Calculations on MgFeF<sub>4</sub> (Cmmm, orthorhombic) with r2SCAN+U shifted to the HSE06 gap yield a refractive index n (λ → ∞) of 1.46, an ion-clamped dielectric constant of 2.14, a refractive index n (λ = 589 nm) of 1.47, a long-wavelength refractive-index anisotropy of 0.018, a Δn at 589 nm of 0.019 and an Abbe no. of 82.

With r2SCAN+rVV10 with HSE06 band edges, we obtain for F-43m InP(110) on P-3m1 CaCd2Sb2(0001) a valence band offset of InP with respect to CaCd<sub>2</sub>Sb<sub>2</sub> of -0.97 eV and a conduction band offset of InP with respect to CaCd<sub>2</sub>Sb<sub>2</sub> of -0.17 eV.

With r2SCAN, we obtain for Y<sub>3</sub>Mg<sub>3</sub>PdCuGa (P-6, hexagonal) a partial DOS of Y 4d states at E<sub>F</sub> per eV and Y atom of 1.42, a partial DOS of Pd 4d states at E<sub>F</sub> per eV and Pd atom of 0.12, a partial DOS of Cu 3d states at E<sub>F</sub> per eV and Cu atom of 0.092, a partial DOS of Ga 4s states at E<sub>F</sub> per eV and Ga atom of 0.026 and a partial DOS of Ga 4p states at E<sub>F</sub> per eV and Ga atom of 0.70.

With r2SCAN, we obtain for Sc8SnS4 (I4/m) an ε<sub>2</sub> at 3 eV excluding the intraband (Drude) term of 9.5 and an ε<sub>2</sub> at 5 eV excluding the intraband (Drude) term of 5.2.

Calculations on CaGa<sub>2</sub> (P6<sub>3</sub>/mmc, hexagonal) with r2SCAN yield an ω<sub>p</sub> of 1.94 eV, a root-mean-square Fermi velocity of 5.83 ×10⁵ m/s, a resistivity–mean free path product (ρλ) of 81.3 ×10⁻¹⁶ Ω m², a minimum plasma energy ħω_p of 1.47 eV, a maximum plasma frequency of 2.13 eV and an electrical resistivity times electron mean free path (ρ·λ) for transport along the best axis of 68.3 ×10⁻¹⁶ Ω m².

Calculations on Sc3InO (Cmcm) with r2SCAN yield a shear modulus G of 67.6 GPa, a Young's modulus (Y) of 165 GPa, a Poisson ratio (ν) of 0.22, a density ρ of 4.89 g cm⁻³, a bulk modulus (K) of 98.7 GPa and an A<sub>U</sub> of 0.12.

Calculations on Cs4Sc3PaSe8 (R-3m) with r2SCAN+rVV10 yield a D(E<sub>F</sub>) with spin-orbit interaction of 0.43 per eV per atom.

With r2SCAN+U, we obtain for Co2Pd2O7 (Fd-3m) (at 300 K) a phonon frequency below which 50% of the heat is carried of 85 1/cm and a phonon frequency below which 90% of the heat is carried of 232 1/cm.

Experimentally, IrPSe (pyrite type, P213) has a density of 10.3 g/cm³ (298 K, ordered, X-ray density). Calculations on IrPSe (Pca21) with r2SCAN yield an E above hull of 0.0 meV per atom, an atomization energy per atom of 5.10 eV atom⁻¹, a density ρ of 10.1 g cm⁻³ and a DFT+SOC formation energy of -0.746 eV atom⁻¹.

Calculations on Y2VGa6 (P-3m1) with r2SCAN yield a volume of 18.6 Å³ per atom.

Calculations on Fr<sub>2</sub>AgSbCl<sub>6</sub> (Fm-3m, cubic) with HSE06 yield a unit cell dimension a of 10.85 Å.

Calculations on La<sub>2</sub>AlSn<sub>8</sub> (P4/mmm, tetragonal) with r2SCAN yield a closest Al–Sn contact distance of 2.92 Å and a closest La–Sn contact distance of 3.34 Å.

With anisotropic Eliashberg theory in r2SCAN, we obtain for NiPd<sub>2</sub>Te<sub>2</sub> (Ibam, orthorhombic) a T<sub>c</sub> (anisotropic Eliashberg, r2SCAN) of 0.2 K.

With r2SCAN, we obtain for Nb<sub>2</sub>Ga<sub>3</sub>Ge (C2/m, monoclinic) a ratio of absorption cross-section to particle volume for a small sphere suspended in water at wavelengths of 400 to 700 nm of 10 μm²/μm³ and a ratio of absorption cross-section to particle volume for a small sphere suspended in water at wavelengths of 700 to 1350 nm of 4.1 μm²/μm³.

Calculations on a carbon substitutional on phosphorus paired with a selenium substitutional on phosphorus in zincblende InP with HSE06 yield a pairing energy for (C<sub>P</sub>–Se<sub>P</sub>)<sup>×</sup> formed from C<sub>P</sub>′ + Se<sub>P</sub><sup>•</sup> (energy cost of separating the pair) of 0.33 eV.

Calculations on Gd2BiO2 (I4/mmm) with r2SCAN yield a mean Bader charge on gadolinium atoms of 1.98 e, a mean Bader charge on bismuth atoms of -1.21 e and a mean Bader charge on oxygen atoms of -1.37 e.